Calculated properties

## spinel manganese chromite, neutral antisite chromium on the manganese sublattice (CrMn), supercell of 28 atoms
HSEsol results
calculated energy of the lowest unoccupied state relative to the highest occupied state: 2.373 eV
total spin magnetic moment of the cell: 5 Bohr magnetons
largest local magnetic moment (spin contribution): 4.475 Bohr magnetons

## trigonal In₄PAs₃ (P3m1), neutral antisite indium on the arsenic sublattice (InAs) (site 1 of 3), supercell of 32 atoms
DFT (PBE) results
calculated energy of the lowest unoccupied state relative to the highest occupied state: 0.000 eV

## trigonal InGaSe₂ (P3m1), germanium substituting for gallium (GeGa) (site 4 of 4), doped with 25% germanium
HSE03 results
remark: doubtful: the step to a band edge, which was taken from another method's bands, may not hold here
calculated energy of the lowest unoccupied state relative to the highest occupied state: 0.000 eV

## hexagonal TlGaSSe (P-6m2), arsenic substituting for sulfur (AsS), 1 out of 8
HSE03 results
remark: doubtful: the step to a band edge, which was taken from another method's bands, may not hold here
calculated energy of the lowest unoccupied state relative to the highest occupied state: 0.000 eV